{"formula": "I4/mmm Pt2Si(100) on Fm-3m Cu(100), fit 3", "xc": "r2SCAN+rVV10", "interfacial work of separation [J/m2]": 3.03, "minimum interfacial distance [Å]": 2.39, "ΔΦ (film relative to the substrate) [eV]": 0.657}
{"formula": "CuSbTe2", "sg": "Cmmm", "xc": "WC", "mean atomic volume [Å³ per atom]": 24.7}
{"formula": "Hf3ZrIr4Sn4", "sg": "Pm", "xc": "LDA", "density of states within about 0.4 eV of the Fermi energy [states/eV per atom]": 0.485}
{"formula": "Dy4NiIn", "sg": "F-43m", "xc": "r2SCAN", "mean atomic volume [Å³ per atom]": 25.6}
{"formula": "As2BeCs4", "sg": "No. 166", "xc": "PBE0+SOC", "bulk modulus B [GPa]": 13}
{"formula": "BaCaPb", "sg": "No. 129", "xc": "TASK", "calculated Eg [eV]": 1.10}
{"formula": "CuInS4Si", "sg": "No. 82", "case": "P_Si", "xc": "r2SCAN with HSE06 band edges", "remark": "further charges may be stable", "full width at half maximum of the emission band at 300 K for hole capture at charge -1 [eV]": 0.43}
{"formula": "Au2SbZn", "sg": "No. 160", "xc": "PBEsol", "lowest optical-branch frequency at the BZ center (negative for an imaginary mode) [cm^-1]": 72.45}
{"formula": "MgOsWZn(110) surface", "sg": "No. 216", "xc": "r2SCAN", "surface formation energy [J/m2]": 2.12}
{"formula": "MoO8TiY2", "sg": "No. 82", "case": "positive charge carriers (holes)", "xc": "HSE06 with spin–orbit coupling", "Seebeck coefficient (1e+18 cm⁻³ doping, 600 K) [μV/K]": 834, "Seebeck coefficient (1e+19 cm⁻³ doping, 600 K) [μV/K]": 635, "Seebeck coefficient (1e+20 cm⁻³ doping, 600 K) [μV/K]": 437, "Seebeck coefficient (1e+21 cm⁻³ doping, 600 K) [μV/K]": 240}
{"formula": "Ag3Pt", "sg": "No. 221", "xc": "r2SCAN", "Re εr at 633 nm wavelength": -9.3, "Im(ε) at 633 nm": 14}
{"formula": "CuLaP", "sg": "No. 194", "xc": "WC", "E_form [eV per atom]": -1.05}
{"formula": "Na3Cm2(BO3)3", "sg": "No. 38", "xc": "r2SCAN", "shortest B–O bond length [Å]": 1.36, "shortest Na–O bond length [Å]": 2.32, "shortest Cm–O bond length [Å]": 2.37}
{"formula": "SSe3", "sg": "No. 1", "xc": "HSE06+D3", "mean atomic volume [Å³ per atom]": 30.8}
{"formula": "Al6HfLa4O24Sr4W", "sg": "No. 12", "xc": "r2SCAN", "E_form [eV per atom]": -3.41}
{"formula": "TiPt4Al", "sg": "Cmmm", "case": "+3% biaxial strain in the (001) plane", "xc": "PET-MAD-S 1.6 (machine-learned potential)", "lowest optical-branch frequency at the BZ center (negative for an imaginary mode) [cm^-1]": 49.67}